We ran r²SCAN+rVV10 shifted to the HSE06 gap on PdPbCsCl6 in C2 and found that its calculated onset above band gap is 0.42 eV, its onset of direct absorption at 10 per μm is 3.15 eV, its direct absorption at 589 nm is 0.00 per μm and its efficiency of an ideal solar cell 0.5 μm thick by direct absorption is 10.5 %. We ran r²SCAN+U shifted to the HSE06 gap on NiLiK3O4 in C2/c and found that its calculated onset above band gap is 0.03 eV, its onset of direct absorption at 10 per μm is 1.57 eV, its direct absorption at 589 nm is 29 per μm and its efficiency of an ideal solar cell 0.5 μm thick by direct absorption is 27.9 %. When Sr2ScMoO6 in C2/m is calculated with r²SCAN+U shifted to the HSE06 gap, the calculated onset above band gap is 1.53 eV, the onset of direct absorption at 10 per μm is 3.12 eV, the direct absorption at 589 nm is 0.64 per μm and the efficiency of an ideal solar cell 0.5 μm thick by direct absorption is 14.1 %. We ran r²SCAN shifted to the HSE06 gap + spin-orbit coupling on SnBi2S4 in Pnma and found that its calculated onset above band gap is 0.21 eV, its onset of direct absorption at 10 per μm is 1.61 eV, its direct absorption at 589 nm is 33 per μm and its efficiency of an ideal solar cell 0.5 μm thick by direct absorption is 20.3 %.